Simulation summary

Formula & System & Theory & Remark & Binding energy of the two layers [J/m²] \\
\hline
Cr$_{2}$S$_{2}$Se & 2D slab, two monolayers stacked with a 180° twist, sulfur above chromium & PBE+D3(BJ) & doubtful: the reference from which the result counts may be unsound & 0.627 \\
BiSbTe$_{3}$ & 2D slab, two monolayers stacked with a 180° twist, tellurium above deeper-lying tellurium & PBE+D3(BJ) & - & 0.421 \\
GaS & 2D slab, bilayer, 180° twist, S above a hollow site & rev-vdW-DF2 & - & 0.254 \\
Tl$_{2}$O & 2D slab, bilayer, one layer rotated by 180°, Tl directly above Tl & PBEsol+D3(BJ) & - & 0.476 \\
BiSbSe3 & sheet, two layers, turned 180°, Se over Sb & vdW-DF-C09 & - & 0.402 \\
Bi2Se2Te & sheet, two layers, parallel, Se over Se & DFT (LDA) & - & 0.128 \\
HfSeTe & 2D slab, bilayer, parallel stacking, Te over Hf & vdW-DF2 & - & 0.218 \\
BiAsSe$_{2}$Te & 2D slab, two monolayers stacked with a 180° twist, tellurium above selenium & PBE+D3(BJ) & - & 0.250 \\
BiSbSe$_{2}$Te & 2D slab, bilayer, one layer rotated by 180°, Se directly above Se & HSEsol & doubtful: it includes the strain energy of another functional's geometry & 0.006 \\
Sb2SSeTe & sheet, two layers, parallel, Te over Se & PET-OMAD-S+D3(BJ) (machine-learned potential) & - & 0.677 \\
WSe$_{2}$ & 2D slab, bilayer, 0° twist, Se atop Se & PBE+D3(BJ) & - & 0.375 \\
WS2 & sheet, two layers, turned 180°, S over W & optB88-vdW & - & 0.417 \\
InGaSe2 & sheet, two layers, parallel, Se over Se & PBE+D3(BJ) & - & 0.195 \\
SnS$_{2}$ & 2D slab, bilayer, parallel stacking, S above subsurface S & DFT (LDA) & - & 0.177 \\
WSSe & 2D slab, two monolayers stacked with a 180° twist, sulfur above tungsten & DFT (LDA) & - & 0.213 \\
Bi2Te3 & sheet, two layers, turned 180°, Te over Bi & PBE+D3(BJ) & - & 0.415 \\
CdSc2Se4 & sheet, two layers, parallel, Se over Sc & PBE+D3(BJ) & - & 0.317 \\
BiInSeTe2 & sheet, two layers, turned 180°, Te over In & PBE+D3(BJ) & - & 0.401 \\
InSe & sheet, two layers, turned 180°, Se over a hollow & DFT (LDA) & - & 0.173 \\
WSeTe & 2D slab, bilayer, parallel stacking, Te over Se & PBE+D3(BJ) & - & 0.382 \\
ScSbSe$_{2}$Te & 2D slab, untwisted bilayer, Te over deeper-lying Se & PBE+D3(BJ) & - & 0.427 \\
Sb2Se2Te & sheet, two layers, turned 180°, Se over Se & PBE+D3(BJ) & - & 0.403 \\
BiSbSTe$_{2}$ & 2D slab, bilayer, one layer rotated by 180°, Te directly above Te & r²SCAN+D3(BJ) & - & 0.313 \\
CdBr$_{2}$ & 2D slab, bilayer, parallel stacking, Br over Cd & PBE+D3(BJ) & - & 0.193 \\